DFT results

Calculations on intermetallic RhInCu2 (Pmm2) with PET-OMAD-S (machine-learned potential) yield a volume of the unit cell of 113.7 Å³ and a number of formula units Z of 2.